Computed values

crystal, space group, case, method, remark, frequency below which heat is carried (50%) [cm-1], frequency below which heat is carried (90%) [cm-1]
AlInMnTe4, I-4, for T = 600 K, r²SCAN+rVV10, -, 27, 54
Sn4MgTe5, R-3m, for T = 300 K, r²SCAN+rVV10, "These force constants put the top of the spectrum at 202 cm⁻¹, where frozen waves give 222, so the fit is doubtful", 43, 94